DFT (r2SCAN) gives the (103) surface of LiGa2PN4 (space group I-4) a surface energy of 2.2 J/m².

DFT (r2SCAN) predicts that the (20-21) surface of Cr2Zn (space group P-3m1) has a surface energy of 1.6 J/m².

r2SCAN+rVV10 gives a (001) slab of Ni<sub>5</sub>Co<sub>4</sub> (space group I4/mmm) (3.5 Å thick) (remark: doubtful: it includes the strain energy of another functional's geometry) a surface energy of 2.7 J/m².

DFT (r2SCAN) predicts that a (130) slab of Ti<sub>3</sub>GeC (space group Cmcm) (top layer Ge, then 3 Ti) has a surface energy of 1.9 J/m².